hexagonal AlO4P (space group No. 180), p-type carriers; r2SCAN + spin-orbit coupling (remark: The holes are so heavy that they may hop rather than move in bands, which the calculation assumes); thermoelectric power (TEP) at 300 K with doping of 1e+18 per cubic centimetre: 799 μV K⁻¹; thermoelectric power (TEP) at 300 K with doping of 1e+19 per cubic centimetre: 601 μV K⁻¹; thermoelectric power (TEP) at 300 K with doping of 1e+20 per cubic centimetre: 403 μV K⁻¹; thermoelectric power (TEP) at 300 K with doping of 1e+21 per cubic centimetre: 208 μV K⁻¹
tetragonal B2C2Y (space group No. 127), p-type carriers; HSE06 + spin-orbit coupling; thermoelectric power (TEP) at 300 K with doping of 1e+18 per cubic centimetre: -4 μV K⁻¹; thermoelectric power (TEP) at 300 K with doping of 1e+19 per cubic centimetre: -4 μV K⁻¹; thermoelectric power (TEP) at 300 K with doping of 1e+20 per cubic centimetre: -5 μV K⁻¹; thermoelectric power (TEP) at 300 K with doping of 1e+21 per cubic centimetre: -5 μV K⁻¹
orthorhombic AsPd2 (space group No. 36), electron transport; HSE06 + spin-orbit coupling; thermoelectric power (TEP) at 300 K with doping of 1e+18 per cubic centimetre: -6 μV K⁻¹; thermoelectric power (TEP) at 300 K with doping of 1e+19 per cubic centimetre: -6 μV K⁻¹; thermoelectric power (TEP) at 300 K with doping of 1e+20 per cubic centimetre: -5 μV K⁻¹; thermoelectric power (TEP) at 300 K with doping of 1e+21 per cubic centimetre: -2 μV K⁻¹
Ga4As3P (space group P-43m), holes; HSE06 + spin-orbit coupling; thermoelectric power (TEP) at 300 K with doping of 1e+18 per cubic centimetre: 439 μV K⁻¹; thermoelectric power (TEP) at 300 K with doping of 1e+19 per cubic centimetre: 248 μV K⁻¹; thermoelectric power (TEP) at 300 K with doping of 1e+20 per cubic centimetre: 101 μV K⁻¹; thermoelectric power (TEP) at 300 K with doping of 1e+21 per cubic centimetre: 39 μV K⁻¹
tetragonal N7P3Sc2 (space group No. 113), p-type carriers; HSE06 + spin-orbit coupling; thermoelectric power (TEP) at 300 K with doping of 1e+18 per cubic centimetre: 651 μV K⁻¹; thermoelectric power (TEP) at 300 K with doping of 1e+19 per cubic centimetre: 453 μV K⁻¹; thermoelectric power (TEP) at 300 K with doping of 1e+20 per cubic centimetre: 257 μV K⁻¹; thermoelectric power (TEP) at 300 K with doping of 1e+21 per cubic centimetre: 95 μV K⁻¹
double perovskite InNbO6Sr2 (space group No. 14), electron transport; r2SCAN + spin-orbit coupling; thermoelectric power (TEP) at 300 K with doping of 1e+18 per cubic centimetre: -589 μV K⁻¹; thermoelectric power (TEP) at 300 K with doping of 1e+19 per cubic centimetre: -394 μV K⁻¹; thermoelectric power (TEP) at 300 K with doping of 1e+20 per cubic centimetre: -227 μV K⁻¹; thermoelectric power (TEP) at 300 K with doping of 1e+21 per cubic centimetre: -126 μV K⁻¹
cubic AuIn5S8 (space group No. 216), p-type carriers; r2SCAN + spin-orbit coupling (remark: The undoped crystal's own electrons and holes change the coefficient by 10 μV/K or more up to 10²⁰ per cm³ at 300 K, up to 10²⁰ at 600 K and up to 10²¹ at 900 K, and the second set's often at heavier doping and lower temperature too. Those values, of which some even have their sign reversed, hang on the gap, and on giving electrons and holes the same relaxation time. r2SCAN usually makes a gap too narrow. HSE06 gives these bands a gap of 0.56 eV); thermoelectric power (TEP) at 300 K with doping of 1e+18 per cubic centimetre: -96 μV K⁻¹; thermoelectric power (TEP) at 300 K with doping of 1e+19 per cubic centimetre: 59 μV K⁻¹; thermoelectric power (TEP) at 300 K with doping of 1e+20 per cubic centimetre: 320 μV K⁻¹; thermoelectric power (TEP) at 300 K with doping of 1e+21 per cubic centimetre: 141 μV K⁻¹
tetragonal F6OZn4 (space group No. 137), electron transport; HSE06 + spin-orbit coupling; thermoelectric power (TEP) at 300 K with doping of 1e+18 per cubic centimetre: -378 μV K⁻¹; thermoelectric power (TEP) at 300 K with doping of 1e+19 per cubic centimetre: -190 μV K⁻¹; thermoelectric power (TEP) at 300 K with doping of 1e+20 per cubic centimetre: -57 μV K⁻¹
half-Heusler BiCoZr, electron transport; HSE06 + spin-orbit coupling; thermoelectric power (TEP) at 300 K with doping of 1e+18 per cubic centimetre: -640 μV K⁻¹; thermoelectric power (TEP) at 300 K with doping of 1e+19 per cubic centimetre: -442 μV K⁻¹; thermoelectric power (TEP) at 300 K with doping of 1e+20 per cubic centimetre: -246 μV K⁻¹; thermoelectric power (TEP) at 300 K with doping of 1e+21 per cubic centimetre: -81 μV K⁻¹
tetragonal AsNbO5 (space group No. 85), electron transport; r2SCAN + spin-orbit coupling; thermoelectric power (TEP) at 300 K with doping of 1e+18 per cubic centimetre: -515 μV K⁻¹; thermoelectric power (TEP) at 300 K with doping of 1e+19 per cubic centimetre: -319 μV K⁻¹; thermoelectric power (TEP) at 300 K with doping of 1e+20 per cubic centimetre: -143 μV K⁻¹; thermoelectric power (TEP) at 300 K with doping of 1e+21 per cubic centimetre: -37 μV K⁻¹
rhombohedral ordered BaTe0.5Se0.5 (space group No. 166), p-type carriers; HSE06 + spin-orbit coupling; thermoelectric power (TEP) at 300 K with doping of 1e+18 per cubic centimetre: 423 μV K⁻¹; thermoelectric power (TEP) at 300 K with doping of 1e+19 per cubic centimetre: 237 μV K⁻¹; thermoelectric power (TEP) at 300 K with doping of 1e+20 per cubic centimetre: 110 μV K⁻¹; thermoelectric power (TEP) at 300 K with doping of 1e+21 per cubic centimetre: 44 μV K⁻¹
orthorhombic CdPSbSn (space group No. 24), p-type carriers; HSE06 + spin-orbit coupling; thermoelectric power (TEP) at 300 K with doping of 1e+18 per cubic centimetre: 331 μV K⁻¹; thermoelectric power (TEP) at 300 K with doping of 1e+19 per cubic centimetre: 179 μV K⁻¹; thermoelectric power (TEP) at 300 K with doping of 1e+20 per cubic centimetre: 86 μV K⁻¹; thermoelectric power (TEP) at 300 K with doping of 1e+21 per cubic centimetre: 31 μV K⁻¹